Computed values

We ran DFT-PBE on rhombohedral AlGa2P3 (space group R3) and found that its volume of the conventional unit cell (hexagonal axes, Z = 6) is 751.3 Å³. We ran DFT (r2SCAN) on Ba3Ir4In4 (space group I-43m) and found that its volume of the unit cell is 569.8 Å³ and its number of formula units Z is 2. When monoclinic Rb2SbBrCl4 (space group C2) is calculated with r2SCAN+rVV10, the unit cell volume is 543.8 Å³ and the number of atoms in the cell is 16. When tetragonal SnCaRb2Br6 (space group P4/mmm) is calculated with DFT-PBE, the conventional cell volume (Z = 1) is 391.9 Å³. When orthorhombic Mn2NbB4 (space group Immm) is calculated with DFT (r2SCAN), the volume of the conventional unit cell is 124.0 Å³ and the number of atoms in the cell is 14. When orthorhombic BiCr2Br2I (space group Pmm2) is calculated with DFT (LDA), the conventional cell volume is 154.9 Å³, the number of atoms in the cell is 6 and the volume per atom is 25.81 Å³. We ran DFT-PBE on γ'-molybdenum monocarbide and found that its cell volume V (Z = 4) is 84.00 Å³ and its volume per atom is 10.50 Å³. When tetragonal Cd2Ba2As2O (space group I4/mmm) is calculated with MACE-MPA-0 (machine-learned potential), the unit cell volume is 367.8 Å³ and the number of formula units Z is 2. We ran MACE-MPA-0 (machine-learned potential) on orthorhombic Zr4AsP (space group Imma) and found that its volume of the unit cell (24 atoms) is 446.6 Å³. When trigonal Ga2Pt2Rh (space group P-3m1) is calculated with vdW-DF3-opt1, the cell volume V (5 atoms) is 77.04 Å³ and the volume per atom is 15.41 Å³. When monoclinic MgS2 (space group C2/m) is calculated with DFT (r2SCAN), the unit-cell volume is 122.3 Å³ and the number of formula units Z is 2. We ran DFT (r2SCAN) on Ti5C4N (space group Immm) and found that its unit-cell volume (Z = 2) is 199.8 Å³. We ran MS2 on SbAs (space group R3m) and found that its cell volume (hexagonal axes, 6 atoms) is 150.4 Å³. When Cs2HgTe (space group Fm-3m) is calculated with hybrid DFT (HSE06), the conventional cell volume is 747.8 Å³ and the number of formula units Z is 4. We ran DFT (r2SCAN) on Ta7Co3 (space group P6/mmm) and found that its unit cell volume is 156.8 Å³ and its number of atoms in the cell is 10. We ran PET-OMAD-S (machine-learned potential) on orthorhombic BiLi2SbTe4 (space group Pmma) and found that its cell volume V is 450.3 Å³ and its number of atoms in the cell is 16.